| Formula | Symmetry | Functional | Result |
|---|---|---|---|
| PdGa | Pnma | PBEsol | density 9.795 g/cm³; mean distance to the nearest neighbour 2.551 Å; lattice constant a 5.374 Å; lattice constant b 4.223 Å; lattice constant c 5.264 Å; mean distance from the Ga site to its 6 nearest neighbours 2.610 Å |
| intermetallic Fe$_3$Co | No. 123 | r2SCAN | density 8.17 g/cm³; energy above competing phases -1 meV/atom; states at Fermi level 0.32 per eV per atom |